Computed values

r2SCAN + spin-orbit coupling run on Ag2ZnGeTe4 (space group I-4) (remark: The undoped crystal's own electrons and holes change the coefficient by 10 μV/K or more up to 10¹⁹ per cm³ at 600 K and up to 10¹⁹ at 900 K, and the second set's often at heavier doping and lower temperature too. Those values, of which some even have their sign reversed, hang on the gap, and on giving electrons and holes the same relaxation time. r2SCAN usually makes a gap too narrow. HSE06 gives these bands a gap of 0.72 eV) finished: S_a (undoped, 300 K) = -301 μV K⁻¹, S_a (undoped, 600 K) = -118 μV K⁻¹, S_a (undoped, 900 K) = -61 μV K⁻¹, undoped c-axis Seebeck coefficient at 300 K = -128 μV K⁻¹, undoped c-axis Seebeck coefficient at 600 K = -46 μV K⁻¹, undoped c-axis Seebeck coefficient at 900 K = 18 μV K⁻¹
r2SCAN + spin-orbit coupling run on Ba3SnP3 (space group P2_1/c) (remark: The undoped crystal's own electrons and holes change the coefficient by 10 μV/K or more up to 10¹⁸ per cm³ at 900 K, and the second set's often at heavier doping and lower temperature too. Those values hang on the gap, and on giving electrons and holes the same relaxation time. r2SCAN usually makes a gap too narrow. HSE06 gives these bands a gap of 1.37 eV) finished: Seebeck coefficient S of the undoped material at 600 K = 298 μV K⁻¹, Seebeck coefficient S of the undoped material at 900 K = 241 μV K⁻¹
r2SCAN + spin-orbit coupling run on Ag2CdSnTe3S (space group Cm) (remark: The undoped crystal's own electrons and holes change the coefficient by 10 μV/K or more up to 10¹⁸ per cm³ at 300 K, up to 10¹⁹ at 600 K and up to 10²⁰ at 900 K, and the second set's often at heavier doping and lower temperature too. Those values, of which some even have their sign reversed, hang on the gap, and on giving electrons and holes the same relaxation time. r2SCAN usually makes a gap too narrow. HSE06 gives these bands a gap of 0.57 eV) finished: Seebeck coefficient α without doping (third most conductive axis, T = 300 K) = -326 μV K⁻¹, Seebeck coefficient α without doping (third most conductive axis, T = 600 K) = -227 μV K⁻¹, Seebeck coefficient α without doping (third most conductive axis, T = 900 K) = -204 μV K⁻¹
HSE06 + spin-orbit coupling run on AgScCr2O8 (space group I-4m2) finished: Seebeck coefficient S of the undoped material at 900 K = -605 μV K⁻¹
r2SCAN + spin-orbit coupling run on ordered CdGeAs1.5P0.5 (space group C2) (remark: The undoped crystal's own electrons and holes change the coefficient by 10 μV/K or more up to 10¹⁸ per cm³ at 600 K and up to 10¹⁹ at 900 K, and the second set's often at heavier doping and lower temperature too. Those values hang on the gap, and on giving electrons and holes the same relaxation time. r2SCAN usually makes a gap too narrow. HSE06 gives these bands a gap of 0.83 eV) finished: Seebeck coefficient α without doping (third most conductive axis, T = 300 K) = -555 μV K⁻¹, Seebeck coefficient α without doping (third most conductive axis, T = 600 K) = -269 μV K⁻¹, Seebeck coefficient α without doping (third most conductive axis, T = 900 K) = -176 μV K⁻¹
r2SCAN + spin-orbit coupling run on Ba5Bi2O2 (space group C2/m) (remark: The undoped crystal's own electrons and holes change the coefficient by 10 μV/K or more up to 10¹⁹ per cm³ at 900 K, and the second set's often at heavier doping and lower temperature too. Those values hang on the gap, and on giving electrons and holes the same relaxation time. r2SCAN usually makes a gap too narrow. HSE06 gives these bands a gap of 1.11 eV) finished: Seebeck coefficient S of the undoped material at 600 K = -232 μV K⁻¹, Seebeck coefficient S of the undoped material at 900 K = -242 μV K⁻¹
r2SCAN + spin-orbit coupling run on luzonite-type In0.25Ga0.75P finished: Seebeck coefficient S of the undoped material at 900 K = -272 μV K⁻¹
r2SCAN + spin-orbit coupling run on Cs2Pt3Se4 (space group Fmmm) finished: S_a (undoped, 900 K) = -559 μV K⁻¹, Seebeck coefficient S_b of the undoped material at 900 K = 21 μV K⁻¹, undoped c-axis Seebeck coefficient at 900 K = -269 μV K⁻¹
HSE06 + spin-orbit coupling run on BiSb3Te6 (space group Cm) finished: undoped thermopower at 300 K with ∇T along the direction of best electrical conduction = -12 μV K⁻¹, undoped thermopower at 600 K with ∇T along the direction of best electrical conduction = 7 μV K⁻¹, undoped thermopower at 900 K with ∇T along the direction of best electrical conduction = 6 μV K⁻¹, Seebeck coefficient S of the undoped material at 300 K along the axis of second-highest conductivity = 9 μV K⁻¹, Seebeck coefficient S of the undoped material at 600 K along the axis of second-highest conductivity = 15 μV K⁻¹, Seebeck coefficient S of the undoped material at 900 K along the axis of second-highest conductivity = 7 μV K⁻¹
HSE06 + spin-orbit coupling run on BeAlB (space group F-43m) finished: Seebeck coefficient S of the undoped material at 300 K = 2 μV K⁻¹, Seebeck coefficient S of the undoped material at 600 K = 8 μV K⁻¹, Seebeck coefficient S of the undoped material at 900 K = 10 μV K⁻¹
r2SCAN + spin-orbit coupling run on Y4Te3S4 (space group C2/m) finished: Seebeck coefficient S of the undoped material at 900 K = -692 μV K⁻¹
r2SCAN + spin-orbit coupling run on Pd3Bi2S2 (space group C2/m) (remark: The undoped crystal's own electrons and holes change the coefficient by 10 μV/K or more up to 10²¹ per cm³ at 300 K, up to 10²¹ at 600 K and up to 10²¹ at 900 K, and the second set's often at heavier doping and lower temperature too. Those values, of which some even have their sign reversed, hang on the overlap, and on giving electrons and holes the same relaxation time. r2SCAN can close a real gap. HSE06 gives these bands no gap) finished: Seebeck coefficient S of the undoped material at 300 K = -6 μV K⁻¹, Seebeck coefficient S of the undoped material at 600 K = -12 μV K⁻¹, Seebeck coefficient S of the undoped material at 900 K = -15 μV K⁻¹
HSE06 + spin-orbit coupling run on Sb4Te3 (space group R-3m) finished: S_a (undoped, 300 K) = 55 μV K⁻¹, S_a (undoped, 600 K) = 50 μV K⁻¹, S_a (undoped, 900 K) = 14 μV K⁻¹
r2SCAN + spin-orbit coupling run on C12H2AgBr2N4 (space group P-1) (remark: The undoped crystal's own electrons and holes change the coefficient by 10 μV/K or more up to 10¹⁸ per cm³ at 300 K, up to 10²⁰ at 600 K and up to 10²⁰ at 900 K, and the second set's often at heavier doping and lower temperature too. Those values hang on the gap, and on giving electrons and holes the same relaxation time. r2SCAN usually makes a gap too narrow. HSE06 gives these bands a gap of 0.55 eV) finished: Seebeck coefficient S of the undoped material at 300 K = 16 μV K⁻¹, Seebeck coefficient S of the undoped material at 600 K = 58 μV K⁻¹, Seebeck coefficient S of the undoped material at 900 K = 63 μV K⁻¹
r2SCAN + spin-orbit coupling run on thenardite-type Ag2SO4 finished: Seebeck coefficient S of the undoped material at 900 K = -698 μV K⁻¹
r2SCAN + spin-orbit coupling run on BiGeTe3 (space group C2/m) (remark: The undoped crystal's own electrons and holes change the coefficient by 10 μV/K or more up to 10²⁰ per cm³ at 300 K, up to 10²¹ at 600 K and up to 10²¹ at 900 K, and the second set's often at heavier doping and lower temperature too. Those values, of which some even have their sign reversed, hang on the overlap, and on giving electrons and holes the same relaxation time. r2SCAN can close a real gap. HSE06 gives these bands no gap) finished: undoped thermopower at 600 K with ∇T along the direction of best electrical conduction = -99 μV K⁻¹, undoped thermopower at 900 K with ∇T along the direction of best electrical conduction = -102 μV K⁻¹, Seebeck coefficient S of the undoped material at 300 K along the axis of second-highest conductivity = 154 μV K⁻¹, Seebeck coefficient S of the undoped material at 600 K along the axis of second-highest conductivity = 173 μV K⁻¹, Seebeck coefficient S of the undoped material at 900 K along the axis of second-highest conductivity = 177 μV K⁻¹